Computed values

Task: estimate the r2SCAN meta-GGA result for the La 3d core level of anti-ThCr2Si2-type BiLa2O2 (reference: fcc lanthanum, in space group 225).
Answer: initial-state contribution to the core-level shift -0.87 eV